Computed values

orthorhombic FeRhZr2 (Cmmm, no. 65) by DFT (PBEsol) => average DOS within approximately ±0.2 eV of the Fermi level 0.699 states/eV per atom, electron spin polarization in an energy window around EF 30.18 %, max. atomic spin moment ms 1.003 μ_B
TaWCo6 (I4mm) by DFT (r2SCAN) => average DOS within approximately ±0.2 eV of the Fermi level 0.875 states/eV per atom
inverse Heusler Mn2CoGe (F-43m), +1.2% uniaxial strain along [110] by DFT (PBEsol) (remark: doubtful) => average DOS within approximately ±0.2 eV of the Fermi level 0.826 states/eV per atom, mean Fermi speed 1.239 10⁵ m/s, electron spin polarization in an energy window around EF 97.11 %, max. atomic spin moment ms 2.646 μ_B, strain-induced change in total energy 1.185 meV atom⁻¹, uniaxial stress (tension positive) 2.946 GPa
hexagonal Au2Pd3Sr (P6/mmm, no. 191) by DFT (r2SCAN) => average DOS within approximately ±0.2 eV of the Fermi level 0.499 states/eV per atom
monoclinic Al5Ni2 (C2/c, no. 15), (0 0 1) slab, film 16.5 angstroms in thickness by DFT (r2SCAN) => average DOS within approximately ±0.2 eV of the Fermi level 0.354 states/eV per atom
monoclinic PtSc6Se5 (C2/m, no. 12), (0 1 0) slab, film 17.2 angstroms in thickness by DFT (r2SCAN) => average DOS within approximately ±0.2 eV of the Fermi level 0.302 states/eV per atom
hcp Fe (P63/mmc) by hybrid DFT (HSE06) => average DOS within approximately ±0.2 eV of the Fermi level 0.790 states/eV per atom, mean Fermi speed 5.414 10⁵ m/s
trigonal Al5CoNi4 (P3m1, no. 156), -1.2% (0001) biaxial strain by DFT-LDA => average DOS within approximately ±0.2 eV of the Fermi level 0.695 states/eV per atom, electron spin polarization in an energy window around EF -19.58 %, max. atomic spin moment ms 0.868 μ_B, strain-induced change in total energy 3.212 meV atom⁻¹, average in-plane stress (σxx + σyy)/2 (tensile > 0) -3.560 GPa
trigonal HgKRbSb (P-3m1, no. 164) by DFT (r2SCAN) => average DOS within approximately ±0.2 eV of the Fermi level 0.544 states/eV per atom, E − E(P-6m2) -4.05 meV atom⁻¹
perovskite-type BRh3Sc by vdW-DF-cx => average DOS within approximately ±0.2 eV of the Fermi level 0.643 states/eV per atom
orthorhombic CaIn4La (Imm2, no. 44) by WC => average DOS within approximately ±0.2 eV of the Fermi level 0.570 states/eV per atom
orthorhombic ordered Sn0.5Ge0.25Si0.25 (Pmm2, no. 25), at a pressure of 1 GPa by optB88-vdW => average DOS within approximately ±0.2 eV of the Fermi level 0.063 states/eV per atom
hexagonal SeZr2 (P63/mmc, no. 194), (11-20) biaxial strain, ε∥ = +1.5%, ε⊥ = 0 by TPSS => average DOS within approximately ±0.2 eV of the Fermi level 0.552 states/eV per atom
monoclinic S2Se2Sn2Te2V (C2/m, no. 12) by PBEsol+SOC => average DOS within approximately ±0.2 eV of the Fermi level 0.525 states/eV per atom, max. atomic spin moment ms 0.973 μ_B, maximum on-site orbital magnetic moment (absolute value) 0.043 μ_B
cubic CoGaHfNi (F-43m, no. 216), (1 1 0) slab, film 8.5 angstroms in thickness by r2SCAN+rVV10 => average DOS within approximately ±0.2 eV of the Fermi level 0.448 states/eV per atom, electron spin polarization in an energy window around EF 7.83 %, max. atomic spin moment ms 1.454 μ_B
Hf2Zr2N3 (R3m), -0.8% uniaxial strain along [0001] by DFT (r2SCAN) => average DOS within approximately ±0.2 eV of the Fermi level 0.632 states/eV per atom, strain-induced change in total energy 0.911 meV atom⁻¹, uniaxial stress (tension positive) -2.701 GPa
hexagonal GeOsSc (P-62m, no. 189), (10-10) slab, film 12.0 angstroms in thickness by r2SCAN+SOC => average DOS within approximately ±0.2 eV of the Fermi level 0.419 states/eV per atom
Cr3Si-type AlMo3, uniaxially strained by +2% along [111], zero transverse strain by DFT (r2SCAN) => average DOS within approximately ±0.2 eV of the Fermi level 0.462 states/eV per atom, strain-induced change in total energy 6.691 meV atom⁻¹, uniaxial stress (tension positive) 7.230 GPa
hexagonal CNi3 (P6322, no. 182), (11-20) slab, film 11.3 angstroms in thickness by HISS => average DOS within approximately ±0.2 eV of the Fermi level 0.347 states/eV per atom
Ta2ZnAl (I4/mmm) by SCAN => average DOS within approximately ±0.2 eV of the Fermi level 0.441 states/eV per atom
orthorhombic AgCo6Cu (Pmm2, no. 25), at a pressure of 2.5 GPa by hybrid DFT (HSE06) (remark: doubtful: the cells may be in different spin or electronic states, so their differences needn't come from the stated change) => average DOS within approximately ±0.2 eV of the Fermi level 0.276 states/eV per atom, electron spin polarization in an energy window around EF -20.51 %, max. atomic spin moment ms 2.158 μ_B
hexagonal CrPb2 (P6222, no. 180) by AM05 => average DOS within approximately ±0.2 eV of the Fermi level 0.662 states/eV per atom, electron spin polarization in an energy window around EF 2.20 %, max. atomic spin moment ms 3.861 μ_B
tetragonal Cr2Ta5V (I4/mmm, no. 139), +3% (110) biaxial strain by HSEsol => average DOS within approximately ±0.2 eV of the Fermi level 0.844 states/eV per atom, strain-induced change in total energy 26.77 meV atom⁻¹, average in-plane stress (σxx + σyy)/2 (tensile > 0) 9.822 GPa
orthorhombic Hg2SSn2Te3 (Pmmm, no. 47) by AM05 => average DOS within approximately ±0.2 eV of the Fermi level 0.379 states/eV per atom
monoclinic Al2Ca2Cd3Ga2Zn (C2, no. 5) by N12 => average DOS within approximately ±0.2 eV of the Fermi level 0.318 states/eV per atom
Zr2TiMg3 (P4/mmm) by hybrid DFT (HSE06) => average DOS within approximately ±0.2 eV of the Fermi level 0.500 states/eV per atom
tetragonal Nb2VW (P4/mmm, no. 123) by DFT (r2SCAN) => average DOS within approximately ±0.2 eV of the Fermi level 1.224 states/eV per atom, mean Fermi speed 4.762 10⁵ m/s, Hill-averaged shear modulus GH 25.85 GPa, modulus of elasticity (Hill average) 74.43 GPa, elastic stiffness constant C11 298.6 GPa, elastic stiffness constant C12 156.5 GPa
PtPdGeSi (Pm), +2% uniaxial strain along [001] by DFT (r2SCAN) => average DOS within approximately ±0.2 eV of the Fermi level 0.261 states/eV per atom, strain-induced change in total energy 2.814 meV atom⁻¹, uniaxial stress (tension positive) 2.790 GPa
trigonal Ge2Sn (P-3m1, no. 164), (0001) biaxial strain, ε∥ = +1%, ε⊥ = 0 by DFT (r2SCAN) => average DOS within approximately ±0.2 eV of the Fermi level 0.043 states/eV per atom, strain-induced change in total energy 2.406 meV atom⁻¹, average in-plane stress (σxx + σyy)/2 (tensile > 0) 1.398 GPa
trigonal AlInPt4Y2 (P-3m1, no. 164) by DFT (PBEsol) => average DOS within approximately ±0.2 eV of the Fermi level 0.522 states/eV per atom, Hill-averaged shear modulus GH 44.14 GPa, modulus of elasticity (Hill average) 120.0 GPa, elastic stiffness constant C11 205.3 GPa, elastic stiffness constant C12 138.1 GPa, elastic stiffness constant C13 100.9 GPa
PdSn (Pnma) by vdW-DF2 => average DOS within approximately ±0.2 eV of the Fermi level 0.257 states/eV per atom
tetragonal Al5Co4Ru (P4/mmm, no. 123) by DFT (r2SCAN) => average DOS within approximately ±0.2 eV of the Fermi level 0.302 states/eV per atom